Simulation summary

[r²SCAN+rVV10] TeSe2 [P2]: nearest-neighbour spacing d(Se–Se) = 2.43 Å, nearest-neighbour bond length d(Te–Se) = 2.60 Å
[GW (G₀W₀@r²SCAN)] CaCoF6Li [C2/c]: calculated electronic band gap = 4.18 eV
[r2SCAN meta-GGA] Sr2Rh4ZnSn3 [P-4m2]: lattice parameter a = 4.478 Å, c-axis length = 10.66 Å
[HSE06 hybrid DFT] I-42d ZnGeAs2(100) on I-42d ZnSnP2(100), fit 2 (remark: not checked against measurements): VBO (ZnGeAs2 − ZnSnP2) = 0.41 eV, CBO (ZnGeAs2 − ZnSnP2) = -0.26 eV